HfYCa2Sb4 [No. 10] by r²SCAN+rVV10 (remark: metallic, and in good metals electrons carry most of the heat) → bulk over shear modulus 2.04, longitudinal sound speed 3.94 km/s, transverse sound speed 2.15 km/s, mean sound speed 2.39 km/s, Debye temperature 232 K, minimum lattice thermal conductivity 0.48 W/(m K)